First-principles data

AuIn4Y5 in P4/mmm
functional: r2SCAN
volume of the conventional unit cell (10 atoms): 258.4 Å³